Calculated properties

Q: What does PBEsol+DMFT give for Ti2CrIr2CuGa2 (P-4m2, no. 115)?
A: The largest lasting moment of a d shell in the paramagnet is 1.469 μB, the largest instantaneous moment of a d shell is 2.393 μB and the mass enhancement of the quasiparticles is 2.162.

Task: estimate the DFT-r2SCAN result for Li2TiV2S6 (C2/m).
Answer: volume 17.2 Å³ per atom

Q: What does DFT-r2SCAN give for RbCuSb2Se4·H2O (Pnma, no. 62)?
A: The electrons per atom (filled shells, Sb 5p) is 2.2, the band centre from the valence band top (filled shells, Sb 5p) is -3.73 eV, the electrons per atom (filled shells, O 2p) is 5.0, the band centre from the valence band top (filled shells, O 2p) is -6.55 eV, the electrons per atom (filled shells, H 1s) is 0.4 and the band centre from the valence band top (filled shells, H 1s) is -9.28 eV.

Task: estimate the DFT-HSE06 result for O in an interstitial position complexed with Pt at a substitutional site in diamond cubic Si.
Answer: binding energy (positive if they attract) (Fermi level at the valence band's top) 0.28 eV, binding energy (positive if they attract) (Fermi level at mid-gap) 0.64 eV, binding energy (positive if they attract) (Fermi level at the conduction band's bottom) 0.56 eV and binding energy (positive if they attract) (between neutral defects) 0.64 eV

Q: What does DFT-r2SCAN give for the (12-31) surface of NiIr2O6 (P321)?
A: The surface energy is 1.78 J/m².

Task: estimate the r2SCAN+rVV10 result for Tl2ZnSe4 (I-4).
Answer: mean electron mass 0.09 electron masses

Q: What does DFT-r2SCAN give for the Mössbauer signal from 121Sb nuclei in Hf2FePdSb2 (I-42d, no. 122)?
A: The isomer shift against InSb (Sb) is 2.82 mm/s, the quadrupole coupling (Sb) is 2.00 mm/s, the field gradient Vzz (Sb) is -4.55 ×10²¹ V/m² and the field gradient's asymmetry (Sb) is 0.86.

Task: estimate the DFT-r2SCAN result for NaCuF4 (P21/c).
Answer: mean electron mass 12.00 electron masses

Task: estimate the r2SCAN+U result for Na2LiTiF6 (P21/c, no. 14).
Answer: energy above hull 4 meV/atom and density 3.14 g/cm³

Task: estimate the r2SCAN with HSE06 band edges result for Au incorporated on the Al sublattice in wurtzite AlN (P63mc, no. 186).
Answer: zero phonon line (hole capture at charge -2) 2.99 eV, relaxation energy (hole capture at charge -2) 0.55 eV, mean phonon energy (hole capture at charge -2) 70 meV, classical barrier to nonradiative capture (hole capture at charge -2) 2.70 eV, emission peak if radiative (hole capture at charge -2) 2.44 eV and emission width at 300 K (hole capture at charge -2) 0.49 eV

Task: estimate the DFT-r2SCAN result for Ta2Mo3 (P4/mmm, no. 123).
Answer: energy of formation -0.18 eV per atom

Q: What does DFT-r2SCAN give for Ca6Sn2NH (Fm-3m) (at 300 K)?
A: The cubic forces at classical thermal displacements percent of harmonic is 16, the four phonon percent of heat carrying phonons scattering is 14 and the tunnelling percent of conductivity is 6.

Q: What does r2SCAN with HSE06 band edges give for Cr incorporated on the Nb sublattice in B-Nb2O5?
A: The zero phonon line (hole capture at charge -1) is 2.24 eV, the relaxation energy (hole capture at charge -1) is 0.79 eV, the mean phonon energy (hole capture at charge -1) is 77 meV, the lower bound on the Huang Rhys factor (hole capture at charge -1) is 10.2, the classical barrier to nonradiative capture (hole capture at charge -1) is 0.67 eV and the emission peak if radiative (hole capture at charge -1) is 1.46 eV.

Task: estimate the r2SCAN + SOC result for Ca6AsP2Cl3 (C2/m, no. 12).
Answer: r2SCAN gap with the coupling 1.67 eV

Q: What does PBEsol+DMFT give for Pd3O4 (Cmmm)?
A: The largest lasting moment of a d shell in the paramagnet is 1.568 μB and the largest instantaneous moment of a d shell is 1.704 μB.

Q: What does DFT-HSE06 give for S incorporated on the As sublattice complexed with Be incorporated on the Ga sublattice in CuAu-I ordered In0.5Ga0.5As (P-4m2, no. 115) (modeled as an ordered alloy)?
A: The binding energy (positive if they attract) (Be_Ga(-1) + S_As(+1) → Be_Ga–S_As(0)) is 0.39 eV.

Q: What does DFT-r2SCAN give for La5AgZn4 (P4/mmm)?
A: The plasma frequency is 3.80 eV, the rms Fermi velocity is 4.10 ×10⁵ m/s, the resistivity times mean free path is 16.6 ×10⁻¹⁶ Ω m², the lowest plasma frequency is 3.04 eV, the highest plasma frequency is 4.12 eV and the resistivity times mean free path along best axis is 14.4 ×10⁻¹⁶ Ω m².

Task: estimate the r2SCAN+rVV10 result for SnPb2O4 (P1, no. 1).
Answer: lattice constant a 5.064 Å, lattice constant b 5.842 Å, lattice constant c 8.378 Å, density 8.053 g/cm³ and mean distance to the nearest neighbour 2.104 Å

Task: estimate the DFT-r2SCAN result for AgAl3As2Te2 (P-4m2) (-0.8% biaxial strain in the (100) plane).
Answer: lowest optical phonon at the zone centre (negative if imaginary) 31.99 cm⁻¹

Q: What does DFT-HSE06 give for a Zr monovacancy in monoclinic ZrO2 (P21/c, no. 14) (remark: v_Zr can rearrange into a lower defect)?
A: The metastable transition level above valence band (-2/-3) is 2.27 eV, the metastable transition level below conduction band (-2/-3) is 2.93 eV, the metastable transition level above valence band (-3/-4) is 1.73 eV and the metastable transition level below conduction band (-3/-4) is 3.48 eV.

Q: What does DFT-r2SCAN give for YCuZn6 (R-3m)?
A: The interband ε2 (3 eV) is 15 and the interband ε2 (5 eV) is 4.8.

Task: estimate the DFT-r2SCAN result for Ba2CuGa (P21/m, no. 11).
Answer: nearest neighbours (Cu–Ga) 2.43 Å and nearest neighbours (Ba–Cu) 3.24 Å

Task: estimate the DFT-r2SCAN result for SrCa2RhO6 (P21/c, no. 14).
Answer: net moment 0.00 μB per atom

Task: estimate the DFT-r2SCAN result for the (130) surface of Ti4GeN2 (Cmcm).
Answer: work function 3.79 eV

Q: What does DFT-PBEsol give for Sr2BiAsO2Te3 (Cm, no. 8)?
A: The energy of formation is -1.37 eV per atom.

Q: What does DFT-r2SCAN give for a (100)-oriented surface of Sr2GeF8 (C2/m, no. 12) (outermost layer Sr, subsurface 3 F)?
A: The outer atoms move out from slab middle (Sr) is -0.22 Å.

Task: estimate the DFT-r2SCAN result for Sr2YHfO6 (P21/c).
Answer: theoretical whole band gap of the insulating spin 5.74 eV

Task: estimate the r2SCAN+rVV10 result for SiC(110) [F-43m] covered by cubic BN(110).
Answer: work of separation 1.74 J/m², shortest distance across 1.62 Å and interface dipole 0.130 eV

Task: estimate the r2SCAN with HSE06 band edges result for a N monovacancy in Zr2ON2 (P1, no. 1) (lattice site 1a (0.49 0.8 0.52), growth environment most favourable for its incorporation) (remark: further charges may be stable).
Answer: formation energy with Fermi level at valence band top (charge +3) -3.44 eV, formation energy with Fermi level at valence band top (charge +2) -1.93 eV and formation energy with Fermi level at valence band top (charge +1) 0.10 eV

Q: What does DFT-PBEsol give for Fe5Pt3Pd2 (P4/mmm, no. 123) (remark: without LO-TO splitting)?
A: The top optical phonon is 265 cm⁻¹.

Task: estimate the PBEsol+DMFT at 600 K with no U on the anions, paramagnetic result for Mn2O(PO4) (C2/c, no. 15) (double counting: following, bands: pbesol, kelvin: 600).
Answer: paramagnet's gap by DMFT 1.85 eV, paramagnet's largest lasting local moment along one axis by DMFT 4.79 μB and largest instantaneous local moment along one axis by DMFT 4.81 μB

Q: What does r2SCAN with HSE06 band edges give for an O monovacancy in Ta2O3(TeO3)2 (P21/c, no. 14) (crystallographic site 4e, x/a = 0.28, y/b = 0.07, z/c = 0.91) (remark: further charges may be stable)?
A: The zero phonon line (hole capture at charge 0) is 2.47 eV, the relaxation energy (hole capture at charge 0) is 1.03 eV, the mean phonon energy (hole capture at charge 0) is 61 meV, the classical barrier to nonradiative capture (hole capture at charge 0) is 0.50 eV, the emission peak if radiative (hole capture at charge 0) is 1.43 eV and the emission width at 300 K (hole capture at charge 0) is 0.65 eV.